Q: What does r2SCAN give for HfZr2NbN4 [R3m]?
A: The volume of the conventional unit cell (hexagonal axes, 24 atoms) is 279.7 Å³ and the volume per atom is 11.66 Å³.